Simulation summary

Tl3Cd2NiF9 (P-3m1) by HSE06 -> computed E_g 4.88 eV